Formula	Symmetry	Method	Result
TiRuIr6	P4/mmm	DFT (r2SCAN)	unscreened plasma energy of free electrons 5.93 eV; plasmonic quality −ε1/ε2 at 633 nm 0.12; sunlight absorbed by an opaque piece 29 %; daylight through a 10 nm film 9 %; width of hyperbolic range 0.00 eV; mean interband ε2 from 800 to 2500 nm 72
Ca₄PdZn	P4/mmm	DFT (r2SCAN)	unscreened plasma energy of free electrons 4.03 eV; least unscreened plasma energy over polarisations 3.72 eV; lowest plasmon 9.31 eV; plasmonic quality −ε1/ε2 at 633 nm 1.4; sunlight absorbed by an opaque piece 29 %; daylight through a 10 nm film 55 %
PdInSn2	P21/m	DFT (r2SCAN)	unscreened plasma energy of free electrons 5.88 eV; least unscreened plasma energy over polarisations 5.53 eV; lowest plasmon 12.72 eV; plasmonic quality −ε1/ε2 at 633 nm 0.64; sunlight absorbed by an opaque piece 27 %; daylight through a 10 nm film 15 %
La3RhIn3Pb2	P-62m	DFT (r2SCAN)	unscreened plasma energy of free electrons 2.51 eV; least unscreened plasma energy over polarisations 2.22 eV; lowest plasmon 11.71 eV; sunlight absorbed by an opaque piece 47 %; daylight through a 10 nm film 23 %; width of hyperbolic range 0.00 eV
Pd₆Sb₂Se	P6̄2m	DFT (r2SCAN)	unscreened plasma energy of free electrons 4.36 eV; lowest plasmon 13.77 eV; plasmonic quality −ε1/ε2 at 633 nm 0.19; sunlight absorbed by an opaque piece 39 %; daylight through a 10 nm film 30 %; width of hyperbolic range 0.00 eV
AgAuZr₂	P4mm	DFT (r2SCAN)	unscreened plasma energy of free electrons 4.33 eV; least unscreened plasma energy over polarisations 4.00 eV; lowest plasmon 13.36 eV; sunlight absorbed by an opaque piece 45 %; daylight through a 10 nm film 17 %; width of hyperbolic range 0.00 eV
Ca₃Rh₄Si₄	I4̄3m	DFT (r2SCAN)	unscreened plasma energy of free electrons 2.49 eV; lowest plasmon 14.18 eV; sunlight absorbed by an opaque piece 45 %; daylight through a 10 nm film 37 %; mean interband ε2 from 800 to 2500 nm 42
CuSrZn₆	P4/mmm	DFT (r2SCAN)	unscreened plasma energy of free electrons 6.50 eV; least unscreened plasma energy over polarisations 5.71 eV; lowest plasmon 11.06 eV; plasmonic quality −ε1/ε2 at 633 nm 1.9; sunlight absorbed by an opaque piece 20 %; daylight through a 10 nm film 28 %
SeTaTe	P2₁/m	r2SCAN+rVV10	unscreened plasma energy of free electrons 3.67 eV; least unscreened plasma energy over polarisations 2.02 eV; lowest plasmon 19.60 eV; sunlight absorbed by an opaque piece 55 %; daylight through a 10 nm film 60 %; width of hyperbolic range 0.51 eV
N₄YZr₃	Pm3̄m	DFT (r2SCAN)	unscreened plasma energy of free electrons 7.42 eV; lowest plasmon 2.71 eV; width of clear window above plasmon 0.15 eV; plasmonic quality −ε1/ε2 at 633 nm 8.6; sunlight absorbed by an opaque piece 19 %; daylight through a 10 nm film 83 %
InNb₁₄Ti	P4/mmm	DFT (r2SCAN)	unscreened plasma energy of free electrons 5.14 eV; lowest plasmon 20.43 eV; plasmonic quality −ε1/ε2 at 633 nm 0.49; sunlight absorbed by an opaque piece 32 %; daylight through a 10 nm film 22 %; width of hyperbolic range 0.00 eV
La2Pd6Ga	R-3m	DFT (r2SCAN)	unscreened plasma energy of free electrons 3.85 eV; least unscreened plasma energy over polarisations 3.28 eV; lowest plasmon 9.74 eV; sunlight absorbed by an opaque piece 47 %; daylight through a 10 nm film 23 %; width of hyperbolic range 0.00 eV
Ba2Ag4In3Sn	P-4m2	DFT (r2SCAN)	unscreened plasma energy of free electrons 4.06 eV; least unscreened plasma energy over polarisations 1.81 eV; lowest plasmon 9.56 eV; plasmonic quality −ε1/ε2 at 633 nm 0.81; sunlight absorbed by an opaque piece 34 %; daylight through a 10 nm film 35 %
CuIrSn₂	P3̄m1	DFT (r2SCAN)	unscreened plasma energy of free electrons 6.62 eV; least unscreened plasma energy over polarisations 4.94 eV; lowest plasmon 15.21 eV; plasmonic quality −ε1/ε2 at 633 nm 0.31; sunlight absorbed by an opaque piece 36 %; daylight through a 10 nm film 24 %
AuN₂SiTi₄	P6̄m2	DFT (r2SCAN)	unscreened plasma energy of free electrons 3.36 eV; least unscreened plasma energy over polarisations 1.64 eV; lowest plasmon 15.24 eV; sunlight absorbed by an opaque piece 40 %; daylight through a 10 nm film 22 %; width of hyperbolic range 0.00 eV
In₃Sn	C2/m	DFT (r2SCAN)	unscreened plasma energy of free electrons 9.32 eV; least unscreened plasma energy over polarisations 9.00 eV; lowest plasmon 11.54 eV; plasmonic quality −ε1/ε2 at 633 nm 2.0; sunlight absorbed by an opaque piece 11 %; daylight through a 10 nm film 13 %
Mg₂Pt₅Si₂Zn	P4/mbm	DFT (r2SCAN)	unscreened plasma energy of free electrons 4.97 eV; least unscreened plasma energy over polarisations 3.54 eV; lowest plasmon 18.61 eV; plasmonic quality −ε1/ε2 at 633 nm 0.08; sunlight absorbed by an opaque piece 38 %; daylight through a 10 nm film 26 %
ordered Pd₇In₀.₅Ga₀.₅	P4/mmm	DFT (r2SCAN)	unscreened plasma energy of free electrons 4.72 eV; least unscreened plasma energy over polarisations 4.38 eV; plasmonic quality −ε1/ε2 at 633 nm 0.69; sunlight absorbed by an opaque piece 30 %; daylight through a 10 nm film 25 %; width of hyperbolic range 0.00 eV
Cu₅Ge	C2/m	DFT (r2SCAN)	unscreened plasma energy of free electrons 7.67 eV; least unscreened plasma energy over polarisations 7.14 eV; lowest plasmon 17.54 eV; plasmonic quality −ε1/ε2 at 633 nm 0.97; sunlight absorbed by an opaque piece 25 %; daylight through a 10 nm film 30 %
Au₆Hf₂In	C2/m	DFT (r2SCAN)	unscreened plasma energy of free electrons 3.90 eV; least unscreened plasma energy over polarisations 3.15 eV; lowest plasmon 11.75 eV; sunlight absorbed by an opaque piece 44 %; daylight through a 10 nm film 22 %; width of hyperbolic range 0.00 eV
AgS₂Ti	R3̄m	DFT (r2SCAN)	unscreened plasma energy of free electrons 3.64 eV; lowest plasmon 18.29 eV; interband onset 0.35 eV; sunlight absorbed by an opaque piece 63 %; daylight through a 10 nm film 58 %; width of hyperbolic range 0.00 eV
Pd3In2Sb	Cmcm	DFT (r2SCAN)	unscreened plasma energy of free electrons 5.35 eV; least unscreened plasma energy over polarisations 4.72 eV; lowest plasmon 11.40 eV; plasmonic quality −ε1/ε2 at 633 nm 0.72; sunlight absorbed by an opaque piece 31 %
La5NS4	R-3m	DFT (r2SCAN)	unscreened plasma energy of free electrons 4.53 eV; least unscreened plasma energy over polarisations 4.36 eV; lowest plasmon 2.13 eV; width of clear window above plasmon 0.00 eV; plasmonic quality −ε1/ε2 at 633 nm 0.83; sunlight absorbed by an opaque piece 43 %
Ga₅Pd₃Sr	Cmcm	DFT (r2SCAN)	unscreened plasma energy of free electrons 4.37 eV; least unscreened plasma energy over polarisations 2.75 eV; lowest plasmon 13.17 eV; plasmonic quality −ε1/ε2 at 633 nm 0.63; sunlight absorbed by an opaque piece 34 %; daylight through a 10 nm film 34 %
Ge₂S₃Sc₆Sn	C2/m	DFT (r2SCAN)	unscreened plasma energy of free electrons 2.54 eV; least unscreened plasma energy over polarisations 2.08 eV; lowest plasmon 17.46 eV; sunlight absorbed by an opaque piece 54 %; daylight through a 10 nm film 32 %; width of hyperbolic range 0.00 eV
CuAgGa	C2/m	DFT (r2SCAN)	unscreened plasma energy of free electrons 7.26 eV; least unscreened plasma energy over polarisations 6.57 eV; lowest plasmon 12.26 eV; plasmonic quality −ε1/ε2 at 633 nm 0.93; sunlight absorbed by an opaque piece 25 %; daylight through a 10 nm film 26 %
Ti3AlC	Cmcm	DFT (r2SCAN)	unscreened plasma energy of free electrons 3.64 eV; least unscreened plasma energy over polarisations 1.94 eV; lowest plasmon 17.95 eV; sunlight absorbed by an opaque piece 49 %; daylight through a 10 nm film 26 %; width of hyperbolic range 0.00 eV
Ag₄Sc₃Sn₄	Immm	DFT (r2SCAN)	unscreened plasma energy of free electrons 2.87 eV; least unscreened plasma energy over polarisations 2.00 eV; lowest plasmon 12.29 eV; sunlight absorbed by an opaque piece 47 %; daylight through a 10 nm film 19 %; width of hyperbolic range 0.00 eV
Y3AlGe3	Cmcm	DFT (r2SCAN)	unscreened plasma energy of free electrons 3.12 eV; least unscreened plasma energy over polarisations 2.71 eV; lowest plasmon 15.18 eV; sunlight absorbed by an opaque piece 50 %; daylight through a 10 nm film 27 %; width of hyperbolic range 0.00 eV
InGa6Al	P4/mmm	DFT (r2SCAN)	unscreened plasma energy of free electrons 10.29 eV; least unscreened plasma energy over polarisations 10.08 eV; lowest plasmon 13.38 eV; plasmonic quality −ε1/ε2 at 633 nm 2.9; sunlight absorbed by an opaque piece 8 %; daylight through a 10 nm film 8 %
AgBaMg₄	Pmma	DFT (r2SCAN)	unscreened plasma energy of free electrons 3.98 eV; least unscreened plasma energy over polarisations 2.46 eV; lowest plasmon 8.93 eV; plasmonic quality −ε1/ε2 at 633 nm 0.71; sunlight absorbed by an opaque piece 29 %; daylight through a 10 nm film 28 %
CHf₄O	I4₁md	DFT (r2SCAN)	unscreened plasma energy of free electrons 2.91 eV; least unscreened plasma energy over polarisations 2.49 eV; lowest plasmon 16.96 eV; sunlight absorbed by an opaque piece 49 %; daylight through a 10 nm film 33 %; width of hyperbolic range 0.00 eV